compound	space group	system	theory	lowest plasma energy ħω_p over all polarisations [eV]	photon-energy span of the optically clear window above the lowest-lying plasmon mode [eV]	633 nm reflectivity [%]	LSPR quality factor −ε′/ε″ (λ = 633 nm)	lightness index L*	color coordinate a*
Pt₂MgLi₃Ge₂	R3m	wavelength: 633, thickness: 10	PBEsol	6.70	0.00	79	2.54	75	25